Simulation summary

LuNbO4 (P2/c); MACE-MPA-0 (machine-learned potential); cell volume: 144.8 Å³; number of atoms in the cell: 12; volume per atom: 12.07 Å³
BAs (P63/mmc); rev-vdW-DF2; cell volume (4 atoms): 72.81 Å³
eta-Ti3N2; SOGGA; cell volume (hexagonal axes): 163.2 Å³; number of formula units Z: 3
Mg6In2N (Fm-3m); LDA; cell volume: 656.6 Å³; number of formula units Z: 4; volume per atom: 18.24 Å³